At the PET-OMAD-S (machine-learned potential) level, SnSi₃Ge₄ in Amm2, No. 38 shows a unit cell volume of 366.3 Å³, a number of formula units Z of 2 and a volume per atom of 22.90 Å³.

According to r²SCAN, Zn₃Ga₂Al in P6₃/mmc, No. 194 has a volume of the conventional unit cell of 187.0 Å³, a number of atoms in the cell of 12 and a volume per atom of 15.58 Å³.

According to GGA-PBEsol, Ca₇GeRu₁₆O₄₈ in Cm, No. 8 has a unit-cell volume of 1771 Å³ and a number of atoms in the cell of 144.

According to HSE, RuAlO₄ in P2₁/c, No. 14 (remark: doubtful) has a conventional cell volume of 115.7 Å³ and a number of formula units Z of 2.